{"formula": "BeZn3S4", "sg": "I-42m, no. 121", "xc": "DFT-PBEsol", "cell volume (16 atoms) [Å³]": 284.9, "volume per atom [Å³]": 17.81}
{"formula": "La14Ru3Pt6", "sg": "P3m1, no. 156", "xc": "DFT-r2SCAN", "cell volume V [Å³]": 659.2, "number of formula units Z": 1, "volume per atom [Å³]": 28.66}
{"formula": "HfV4C3", "sg": "P63/mmc, no. 194", "xc": "GFN1-xTB (tight binding)", "remark": "doubtful: it relaxed to a cell whose proportions differ from the given one's by over 8%", "unit-cell volume (16 atoms) [Å³]": 172.4, "volume per atom [Å³]": 10.78}
{"formula": "BaSrPdSi", "sg": "R3m, no. 160", "xc": "r2SCAN+SOC", "unit cell volume (hexagonal axes, 12 atoms) [Å³]": 428.6}
{"formula": "Ga2AlN2As", "sg": "Imm2", "xc": "DFT-r2SCAN", "conventional cell volume [Å³]": 171.4, "number of formula units Z": 2, "volume per atom [Å³]": 14.29}
{"formula": "Na2MoO4", "sg": "Fd-3m", "xc": "PBE+D3", "volume of the unit cell [Å³]": 752.1, "number of formula units Z": 8}
{"formula": "La2CrCu3P4", "sg": "P-4m2, no. 115", "xc": "DFT-r2SCAN", "volume of the conventional unit cell [Å³]": 172.9, "number of formula units Z": 1}
{"formula": "Zn2P2S6", "sg": "C2/m, no. 12", "xc": "optB86b-vdW", "cell volume (20 atoms) [Å³]": 396.6}